Simulation summary

We ran r2SCAN on Al2NiPd3Zr2 [P3m1] and found that its absorption cross section per unit volume of a small sphere in water from 400 to 700 nm is 12 μm²/μm³ and its absorption cross section per unit volume of a small sphere in water from 700 to 1350 nm is 8.5 μm²/μm³. When Ac2BaMn2O7 [I4/mmm] is calculated with r2SCAN+U, the absorption cross section per unit volume of a small sphere in water from 400 to 700 nm is 10 μm²/μm³ and the absorption cross section per unit volume of a small sphere in water from 700 to 1350 nm is 15 μm²/μm³. When Nb5PdRh4 [P4/mmm] is calculated with r2SCAN, the absorption cross section per unit volume of a small sphere in water from 400 to 700 nm is 11 μm²/μm³ and the absorption cross section per unit volume of a small sphere in water from 700 to 1350 nm is 4.4 μm²/μm³. When Pt4Cu7Au [P-3m1] is calculated with r2SCAN, the absorption cross section per unit volume of a small sphere in water from 400 to 700 nm is 20 μm²/μm³ and the absorption cross section per unit volume of a small sphere in water from 700 to 1350 nm is 3.2 μm²/μm³. We ran r2SCAN on CaIrO3 [P6_322] and found that its absorption cross section per unit volume of a small sphere in water from 400 to 700 nm is 2.9 μm²/μm³ and its absorption cross section per unit volume of a small sphere in water from 700 to 1350 nm is 15 μm²/μm³. We ran r2SCAN on Al4Fe3Ni [P4/mmm] and found that its absorption cross section per unit volume of a small sphere in water from 400 to 700 nm is 15 μm²/μm³ and its absorption cross section per unit volume of a small sphere in water from 700 to 1350 nm is 5.0 μm²/μm³. We ran r2SCAN on Rh2Te [P-62m] and found that its absorption cross section per unit volume of a small sphere in water from 400 to 700 nm is 13 μm²/μm³ and its absorption cross section per unit volume of a small sphere in water from 700 to 1350 nm is 3.4 μm²/μm³. We ran r2SCAN on In2IrPdSr [P4/nmm] and found that its absorption cross section per unit volume of a small sphere in water from 400 to 700 nm is 25 μm²/μm³ and its absorption cross section per unit volume of a small sphere in water from 700 to 1350 nm is 5.9 μm²/μm³. When Zn12Al17 [I-43m] is calculated with r2SCAN, the absorption cross section per unit volume of a small sphere in water from 400 to 700 nm is 2.8 μm²/μm³ and the absorption cross section per unit volume of a small sphere in water from 700 to 1350 nm is 0.76 μm²/μm³. We ran r2SCAN+rVV10 on MgO8Pt3 [R-3m] and found that its absorption cross section per unit volume of a small sphere in water from 400 to 700 nm is 5.6 μm²/μm³ and its absorption cross section per unit volume of a small sphere in water from 700 to 1350 nm is 6.6 μm²/μm³. We ran r2SCAN on La2RhGa2 [C2/m] and found that its absorption cross section per unit volume of a small sphere in water from 400 to 700 nm is 18 μm²/μm³ and its absorption cross section per unit volume of a small sphere in water from 700 to 1350 nm is 5.4 μm²/μm³. We ran r2SCAN on Mg2Ag4In3 [R-3m] and found that its absorption cross section per unit volume of a small sphere in water from 400 to 700 nm is 10 μm²/μm³ and its absorption cross section per unit volume of a small sphere in water from 700 to 1350 nm is 4.4 μm²/μm³. When Ga6MgNi [R-3m] is calculated with r2SCAN, the absorption cross section per unit volume of a small sphere in water from 400 to 700 nm is 8.8 μm²/μm³ and the absorption cross section per unit volume of a small sphere in water from 700 to 1350 nm is 2.4 μm²/μm³. When AlNiY3 [Pnma] is calculated with r2SCAN, the absorption cross section per unit volume of a small sphere in water from 400 to 700 nm is 20 μm²/μm³ and the absorption cross section per unit volume of a small sphere in water from 700 to 1350 nm is 5.4 μm²/μm³. When WFeAl [I4mm] is calculated with r2SCAN, the absorption cross section per unit volume of a small sphere in water from 400 to 700 nm is 8.8 μm²/μm³ and the absorption cross section per unit volume of a small sphere in water from 700 to 1350 nm is 4.2 μm²/μm³. When ZrPd5P [P4/mmm] is calculated with r2SCAN, the absorption cross section per unit volume of a small sphere in water from 400 to 700 nm is 13 μm²/μm³ and the absorption cross section per unit volume of a small sphere in water from 700 to 1350 nm is 3.0 μm²/μm³. When GeRu2Zn [Fm-3m] is calculated with r2SCAN, the absorption cross section per unit volume of a small sphere in water from 400 to 700 nm is 18 μm²/μm³ and the absorption cross section per unit volume of a small sphere in water from 700 to 1350 nm is 8.7 μm²/μm³. We ran r2SCAN on N5Ta4 [I4/m] and found that its absorption cross section per unit volume of a small sphere in water from 400 to 700 nm is 27 μm²/μm³ and its absorption cross section per unit volume of a small sphere in water from 700 to 1350 nm is 2.1 μm²/μm³. When Al5Ga3 [Fmmm] is calculated with r2SCAN, the absorption cross section per unit volume of a small sphere in water from 400 to 700 nm is 1.9 μm²/μm³ and the absorption cross section per unit volume of a small sphere in water from 700 to 1350 nm is 0.72 μm²/μm³. When LaN4Nb2 [Cmcm] is calculated with r2SCAN, the absorption cross section per unit volume of a small sphere in water from 400 to 700 nm is 9.6 μm²/μm³ and the absorption cross section per unit volume of a small sphere in water from 700 to 1350 nm is 5.6 μm²/μm³. We ran r2SCAN on NbPd2Ti [P4/mmm] and found that its absorption cross section per unit volume of a small sphere in water from 400 to 700 nm is 17 μm²/μm³ and its absorption cross section per unit volume of a small sphere in water from 700 to 1350 nm is 4.1 μm²/μm³. We ran r2SCAN on Au2PdPt4 [Cmmm] and found that its absorption cross section per unit volume of a small sphere in water from 400 to 700 nm is 15 μm²/μm³ and its absorption cross section per unit volume of a small sphere in water from 700 to 1350 nm is 2.6 μm²/μm³. We ran r2SCAN on OZr2 [P-3m1] and found that its absorption cross section per unit volume of a small sphere in water from 400 to 700 nm is 18 μm²/μm³ and its absorption cross section per unit volume of a small sphere in water from 700 to 1350 nm is 4.8 μm²/μm³. We ran r2SCAN on Heusler Ag2LiSn and found that its absorption cross section per unit volume of a small sphere in water from 400 to 700 nm is 18 μm²/μm³ and its absorption cross section per unit volume of a small sphere in water from 700 to 1350 nm is 7.6 μm²/μm³.